Crystal; Space group; System; Functional; Result
Mg₂AsN₃(100) surface; Cmc2₁, orthorhombic; -; r2SCAN; surface energy 1.49 J/m2
In₂Al₅As₅Sb₂; Cm, monoclinic; neutral Va_Sb center (site 2 of 2), 42-atom host supercell, chemical potentials taken from the elemental phases; PBEsol; formation energy 2.90 eV